{"formula": "Pd2RbCs3H4", "sg": "Amm2", "xc": "DFT-HSE06", "unit-cell volume [Å³]": 539.9, "number of atoms in the cell": 20}
{"formula": "BiAu2AgMg4", "sg": "P4/mmm", "xc": "DFT-r2SCAN", "unit-cell volume [Å³]": 159.3, "number of formula units Z": 1}
{"formula": "Ge6SiC", "sg": "R3m", "xc": "DFT (LDA)", "unit-cell volume (hexagonal axes) [Å³]": 452.0, "number of formula units Z": 3}
{"formula": "K2Mg2SbBi", "sg": "P2_1/m", "xc": "DFT-HSE06", "unit-cell volume (12 atoms) [Å³]": 394.4, "volume per atom [Å³]": 32.87}
{"formula": "HgCd2MgTe4", "sg": "P3m1", "xc": "HISS+SOC", "unit-cell volume [Å³]": 274.9, "number of atoms in the cell": 8}
{"formula": "BiTeBr", "sg": "P3m1", "xc": "r²SCAN+D3", "unit-cell volume (3 atoms) [Å³]": 105.7}
{"formula": "Zn4SnSe5", "sg": "I-4m2", "xc": "r²SCAN+rVV10", "unit-cell volume [Å³]": 497.0, "number of formula units Z": 2}
{"formula": "Bi2Sr2O5", "sg": "Pnma", "xc": "DFT-r2SCAN", "unit-cell volume [Å³]": 681.8, "number of formula units Z": 4}
{"formula": "PbLi2Na2O4", "sg": "C2/m", "xc": "DFT-r2SCAN", "unit-cell volume (54 atoms) [Å³]": 598.9}
{"formula": "SnAl2PtO6", "sg": "R3", "xc": "DFT-r2SCAN", "unit-cell volume (hexagonal axes, 30 atoms) [Å³]": 311.6}
{"formula": "ordered Cs0.5K1.5S", "sg": "Fmmm", "xc": "MACE-MPA-0 (machine-learned potential)", "unit-cell volume [Å³]": 1826, "number of atoms in the cell": 48, "volume per atom [Å³]": 38.05}
{"formula": "SnZn3Au4Ca2", "sg": "P-4m2", "xc": "DFT-r2SCAN", "unit-cell volume [Å³]": 209.2, "number of formula units Z": 1}
{"formula": "NbFr2SeBr5", "sg": "I4mm", "xc": "PET-MAD-S 1.6 (machine-learned potential)", "unit-cell volume (18 atoms) [Å³]": 642.0, "volume per atom [Å³]": 35.67}
{"formula": "Sn3Ge2Si", "sg": "Imm2", "xc": "PET-MAD-S 1.6 (machine-learned potential)", "unit-cell volume [Å³]": 338.2, "number of formula units Z": 2}
{"formula": "SiH4", "sg": "I-43m", "xc": "DFT (LDA)", "unit-cell volume (Z = 2) [Å³]": 107.3}
{"formula": "Tb2SeS2", "sg": "Immm", "xc": "DFT-r2SCAN", "unit-cell volume [Å³]": 279.8, "number of formula units Z": 2, "volume per atom [Å³]": 27.98}
{"formula": "InAlNAs", "sg": "P3m1", "xc": "DFT-PBE", "unit-cell volume (Z = 1) [Å³]": 77.58}
{"formula": "Ga3Si2HSe3", "sg": "P-3m1", "xc": "r²SCAN+D4", "unit-cell volume (18 atoms) [Å³]": 401.4}
{"formula": "Pb2Rh", "sg": "I4/mcm", "xc": "PET-OMat-S (machine-learned potential)", "unit-cell volume (Z = 4) [Å³]": 275.8}
{"formula": "MnTa2", "sg": "P2_1/m", "xc": "DFT (LDA)", "unit-cell volume [Å³]": 89.04, "number of atoms in the cell": 6}
{"formula": "AlCu2N2I", "sg": "I-4m2", "xc": "DFT-PBE", "unit-cell volume [Å³]": 165.3, "number of formula units Z": 2}
{"formula": "RhNiSe6", "sg": "P-1", "xc": "DFT-r2SCAN", "unit-cell volume [Å³]": 184.2, "number of atoms in the cell": 8}
{"formula": "ZnNiY2O6", "sg": "R-3", "xc": "r²SCAN+rVV10", "unit-cell volume (hexagonal axes) [Å³]": 317.4, "number of formula units Z": 3}
{"formula": "CuPdTeO6", "sg": "C2/c", "xc": "r²SCAN+U", "unit-cell volume (Z = 4) [Å³]": 400.7, "volume per atom [Å³]": 11.13}
{"formula": "In4SeS3", "sg": "Cm", "xc": "PET-OMAD-S+D3(BJ) (machine-learned potential)", "unit-cell volume [Å³]": 406.6, "number of atoms in the cell": 16}
{"formula": "TiGeSi2O8", "sg": "P3", "xc": "DFT-PBEsol", "unit-cell volume (Z = 1) [Å³]": 214.7}
{"formula": "Zr7AuSr16O32", "sg": "P-1", "xc": "r²SCAN0", "unit-cell volume (Z = 1) [Å³]": 848.4}
{"formula": "hexagonal MnYO3", "sg": "P6_3cm", "xc": "r²SCAN+D3", "unit-cell volume (30 atoms) [Å³]": 367.8}
{"formula": "ordered Sc0.5Al0.5N", "sg": "C2/m", "xc": "DFT-PBEsol", "unit-cell volume [Å³]": 157.6, "number of atoms in the cell": 16}
{"formula": "LuY3B4", "sg": "Cm", "xc": "MACE-MPA-0 (machine-learned potential)", "unit-cell volume [Å³]": 292.0, "number of formula units Z": 2}
{"formula": "In25Se24", "sg": "C2/m", "xc": "r²SCAN+rVV10", "unit-cell volume [Å³]": 2961, "number of atoms in the cell": 98, "volume per atom [Å³]": 30.21}
{"formula": "InAg2Au", "sg": "P-3m1", "xc": "PBEsol+D3(BJ)", "unit-cell volume (4 atoms) [Å³]": 69.78}